Calculated properties

AMSET without the carriers' screening of phonons (r2SCAN's bands fitted to HSE06's, with spin-orbit coupling) gives olivine-type Mg2GeSe4 a hole mobility at 900 K (AMSET) of 2 cm2/V·s, an AMSET power factor S²σ at optimal hole doping at 900 K of 3.7 μW/(cm K²), an AMSET thermopower at 900 K for 10¹⁹ cm⁻³ hole doping of 507 uV/K, a p-type zT_max at 900 K for an assumed κ_lat of 0.29, an AMSET-calculated p-type mobility at 900 K along the axis with the second-highest mobility of 1 cm2/V·s and a hole POP scattering rate at 900 K (undoped crystal) of 477.1 per ps.